{"compound": "AlIrCl₆", "space_group": "C2", "method": "r2SCAN+rVV10", "unit cell volume (Z = 2) [Å³]": 352.5, "volume per atom [Å³]": 22.03}
{"compound": "CdIn₃GeN₅", "space_group": "C222₁", "method": "r2SCAN meta-GGA", "unit cell volume [Å³]": 582.0, "number of atoms in the cell": 40, "volume per atom [Å³]": 14.55}
{"compound": "ordered Cs₀.₂Na₀.₈H", "space_group": "C2/m", "method": "DFT-LDA", "cell volume (20 atoms) [Å³]": 321.4, "volume per atom [Å³]": 16.07}
{"compound": "β-Ag₃VO₄", "method": "MS1", "volume of the unit cell [Å³]": 248.9, "number of atoms in the cell": 16}